Calculated properties

With the RPA on the spins' coupling (on r2SCAN+U's orbitals), we obtain for Pb2MnSi2O7Br (P4bm, no. 100) a lead of parallel spins by the RPA of -44 meV per magnetic atom.